DFT results

MgNiP [P-6m2] by PBEsol+DMFT -> Sommerfeld coefficient γ 2.991 mJ/(mol K²)
Pd3Se4 [Fd-3m] by PBEsol+DMFT -> Sommerfeld coefficient γ 8.680 mJ/(mol K²)
Co₄PdPt₃ [I4/mmm, No. 139] by PBEsol+DMFT -> Sommerfeld coefficient γ 226.08 mJ/(mol K²)
AlCoPt₃Ti₃ [C222, No. 21] by PBEsol+DMFT -> Sommerfeld coefficient γ 14.288 mJ/(mol K²)
(100)-oriented Cu₂RhTi surface [I4/mmm, No. 139], t_film = 7.1 Å by PBEsol+DMFT -> Sommerfeld coefficient γ 8.032 mJ/(mol K²)
Se₂Te₂VW [P3m1, No. 156], cell parameters taken from TaWSe₂Te₂ by PBEsol+DMFT -> Sommerfeld coefficient γ 22.620 mJ/(mol K²)
fluorite-type NiSi₂ by PBEsol+DMFT -> Sommerfeld coefficient γ 2.088 mJ/(mol K²)
L12 Pt₃V by PBEsol+DMFT -> Sommerfeld coefficient γ 42.88 mJ/(mol K²)
KMoRb₂Se₄ [I4̄2m, No. 121] by PBEsol+DMFT -> Sommerfeld coefficient γ 26.616 mJ/(mol K²)
PtRu₄Ti [F4̄3m, No. 216] by PBEsol+DMFT -> Sommerfeld coefficient γ 29.418 mJ/(mol K²)
C₃NTi₃V [Cm, No. 8] by PBEsol+DMFT -> Sommerfeld coefficient γ 7.128 mJ/(mol K²)
CN₃Ta₂V₂ [Pm, No. 6] by PBEsol+DMFT -> Sommerfeld coefficient γ 12.800 mJ/(mol K²)
Y2ScRu9 [R-3m], on the lattice of Y2ScFe9 by PBEsol+DMFT -> Sommerfeld coefficient γ 55.96 mJ/(mol K²)
PtNi2Ag3O6 [C2/m], (010) surface, 13.5 Å film by PBEsol+DMFT -> Sommerfeld coefficient γ 41.56 mJ/(mol K²)
CaGaPt₂Ti [I4̄m2, No. 119] by PBEsol+DMFT -> Sommerfeld coefficient γ 11.935 mJ/(mol K²)
NbOS [Pm, No. 6] by PBEsol+DMFT -> Sommerfeld coefficient γ 3.093 mJ/(mol K²)